Computed values

At the r2SCAN level, monoclinic Cs5Au2 [C2/c, No. 15] shows a shortest Cs–Au distance of 3.69 Å.
According to r2SCAN, tetragonal SrNi4Ge6 [I-42m, No. 121] has a shortest Ni–Ge distance of 2.29 Å and a shortest Sr–Ge distance of 3.18 Å.
According to r2SCAN+rVV10, C4H14GaN [Pnma] has a shortest N–H distance of 1.02 Å, a shortest H–C distance of 1.09 Å, a shortest N–C distance of 1.50 Å and a shortest H–Ga distance of 1.57 Å.
According to r2SCAN, tetragonal Ti2RuGa2 [P4/mbm, No. 127] has a NN Ga–Ga separation of 2.47 Å, a shortest Ti–Ga distance of 2.53 Å and a shortest Ru–Ga distance of 2.57 Å.
According to r2SCAN+rVV10, trigonal BaMgCdBi2 [P3m1, No. 156] has a shortest Cd–Bi distance of 2.97 Å, a shortest Mg–Bi distance of 2.97 Å and a shortest Ba–Bi distance of 3.53 Å.
According to r2SCAN, rhombohedral Ta4WC5 [R-3m, No. 166] has a shortest W–C distance of 2.20 Å and a shortest Ta–C distance of 2.22 Å.
At the r2SCAN+rVV10 level, monoclinic HgNbBr6 [C2/m, No. 12] shows a shortest Nb–Br distance of 2.50 Å and a shortest Hg–Br distance of 2.75 Å.
At the r2SCAN level, tetragonal Sr2PdAl4Si3 [P-4m2, No. 115] shows a shortest Al–Si distance of 2.53 Å, a shortest Pd–Al distance of 2.53 Å and a shortest Sr–Al distance of 3.35 Å.
At the r2SCAN level, hexagonal CePH [P63/mmc, No. 194] shows a shortest Ce–H distance of 2.27 Å and a shortest Ce–P distance of 2.91 Å.
At the r2SCAN level, orthorhombic K2Pd3S4 [Fddd, No. 70] shows a shortest Pd–S distance of 2.35 Å and a shortest K–S distance of 3.37 Å.
According to r2SCAN, cubic Rb4Cu3HgF12 [Im-3m, No. 229] has a shortest Cu–F distance of 1.92 Å, a shortest Hg–F distance of 2.27 Å and a shortest Rb–F distance of 2.96 Å.
At the r2SCAN level, monoclinic Sc8As3Se4 [C2/m, No. 12] shows a shortest Sc–As distance of 2.65 Å and a shortest Sc–Se distance of 2.71 Å.
At the r2SCAN level, orthorhombic Y2CoNiAl4 [Amm2, No. 38] shows a shortest Co–Al distance of 2.45 Å, a shortest Ni–Al distance of 2.45 Å, a shortest Y–Co distance of 2.79 Å and a shortest Y–Ni distance of 2.82 Å.
At the r2SCAN+U level, CoSn(PO4)2 [P21/m] shows a shortest P–O distance of 1.49 Å, a shortest Co–O distance of 1.99 Å and a shortest Sn–O distance of 2.00 Å.
At the r2SCAN+U level, Sr2PuVO6 [P21/c] shows a shortest V–O distance of 1.88 Å, a shortest Pu–O distance of 2.18 Å and a shortest Sr–O distance of 2.52 Å.
At the r2SCAN level, hexagonal HfCuAl [P-6m2, No. 187] shows a shortest Cu–Al distance of 2.45 Å, a shortest Hf–Cu distance of 2.89 Å and a shortest Hf–Al distance of 2.90 Å.